Simulation summary

When Cu2CdI4 [P-42m] is calculated with r2SCAN+rVV10, the electrons per atom (filled shells, Cu 3d) is 9.9, the band centre from the valence band top (filled shells, Cu 3d) is -1.26 eV, the electrons per atom (filled shells, Cd 4d) is 10, the band centre from the valence band top (filled shells, Cd 4d) is -8.99 eV, the electrons per atom (filled shells, I 5p) is 5.5 and the band centre from the valence band top (filled shells, I 5p) is -3.16 eV.
We ran r2SCAN on LaPt5Sn2 [Immm] and found that its electrons per atom (filled shells, La 5d) is 2.0, its band centre from the Fermi level (filled shells, La 5d) is -2.85 eV, its electrons per atom (filled shells, La 4f) is 0.2, its band centre from the Fermi level (filled shells, La 4f) is -2.08 eV, its electrons per atom (filled shells, Pt 5d) is 9.0 and its band centre from the Fermi level (filled shells, Pt 5d) is -3.30 eV.
When Ca2Pd2ZnGa [Ibam] is calculated with r2SCAN, the mean Bader charge (Ca) is 1.37 e, the mean Bader charge (Pd) is -1.50 e, the mean Bader charge (Zn) is 0.09 e and the mean Bader charge (Ga) is 0.18 e.
When RbMnRu2O8 [P-1] is calculated with r2SCAN, the calculated band gap is 0.49 eV.
We ran r2SCAN with HSE06's shift on Si0.56Ge0.25Zn0.12Ti0.07O1.88 glass (remark: a learned potential made the glass) and found that its calculated Tauc gap is 5.095 eV and its refractive index at 633 nm is 1.579.
We ran r2SCAN+D3(BJ) on a sheet of TaSnS4 [P21/m] (1 layer) and found that its cleavage energy is 0.36 J/m2.
When Ca2CrO3(PO4) [Cm] is calculated with r2SCAN+U, the magnetisation is 0.077 T.
We ran r2SCAN on K2RhO3 [P63/mcm] and found that its field gradient Vzz (K) is 1.92 ×10²¹ V/m², its field gradient's asymmetry (K) is 0.00, its quadrupole coupling size (K) is 2.79 MHz, its highest NQR line (K) is 1.40 MHz, its field gradient Vzz (Rh) is -13.2 ×10²¹ V/m² and its field gradient's asymmetry (Rh) is 0.00.